First-principles data

Task: estimate the r2SCAN meta-GGA result for LaMg4Al2 intermetallic (P42/mnm).
Answer: unit cell volume 330.8 Å³ and number of atoms in the cell 14

Q: What does r2SCAN meta-GGA give for scandium gallium fluoride (ScGaF6) (R-3)?
A: The cell volume V (hexagonal axes, 24 atoms) is 318.1 Å³ and the volume per atom is 13.26 Å³.

Q: What does r2SCAN+rVV10 give for rubidium rhodium arsenide (RbRh4As4) (I4/m)?
A: The unit cell volume is 375.7 Å³ and the number of formula units Z is 2.

Q: What does r2SCAN meta-GGA give for sodium peroxodisulfate (P-1)?
A: The volume of the unit cell (12 atoms) is 160.3 Å³.

Task: estimate the DFT (PBE) result for HfMoCN (R3m).
Answer: cell volume (hexagonal axes) 134.3 Å³ and number of atoms in the cell 12

Task: estimate the r2SCAN meta-GGA result for magnesium zinc antimonide (Mg3Zn3Sb4) (P3m1).
Answer: unit cell volume 240.7 Å³ and number of formula units Z 1

Q: What does PET-OMAD-S (machine-learned potential) give for gray As (R-3m)?
A: The unit-cell volume (hexagonal axes) is 124.3 Å³ and the number of atoms in the cell is 6.

Q: What does r2SCAN meta-GGA give for LiMg4Zn2AlTe8 (I-4m2)?
A: The unit cell volume (32 atoms) is 1010 Å³.